Simulation summary

Cd4OS3 [Pmn21], electrons
functional: HSE06 + spin-orbit coupling
Seebeck coefficient at 600 K and a carrier concentration of 1e+18 cm⁻³: -357 μV K⁻¹
Seebeck coefficient at 600 K and a carrier concentration of 1e+19 cm⁻³: -173 μV K⁻¹
Seebeck coefficient at 600 K and a carrier concentration of 1e+20 cm⁻³: -54 μV K⁻¹

monoclinic (NH₄)₃MgZn₄In₂F₁₅ [C2, no. 5]
functional: DFT-r2SCAN
net magnetization: 0.00 μB/atom